First-principles data

## NaLi2 (space group Fd-3m)
r2SCAN meta-GGA results
density: 0.75 g/cm^3
E_hull (compound itself excluded from the hull): 38 meV per atom
cohesive energy Ec: 1.37 eV per atom
Fermi-level density of states: 0.44 per eV per atom